Computed values

formula & symmetry & functional & result \\
\hline
alpha-CaF$_{2}$ & - & DFT-PBEsol & cell volume (Z = 4) 159.8 Å³; volume per atom 13.32 Å³ \\
rhombohedral Na$_{2}$LiAg$_{3}$C$_{6}$ & No. 155 & vdW-DF2 & unit cell volume (hexagonal axes) 746.2 Å³; number of formula units Z 3 \\